When monoclinic K3Sr2RhO6 (potassium strontium rhodium oxide) (space group C2/m, No. 12) is calculated with r2SCAN, the occupation n_3p per K atom is 5.9, the VBM-referenced center of mass of the occupied K 3p partial DOS is -13.50 eV, the occupation n_4d per Rh atom is 6.7, the VBM-referenced center of mass of the occupied Rh 4d partial DOS is -4.01 eV, the occupation n_2p per O atom is 5.1 and the VBM-referenced center of mass of the occupied O 2p partial DOS is -2.26 eV.

When KYTe2 (space group R-3m) is calculated with r2SCAN+rVV10 shifted to the HSE06 gap, the refractive index for 589 nm light polarised normal to the c axis is 2.79 and the refractive index n in the crystallographic c direction at λ = 589 nm is 2.53.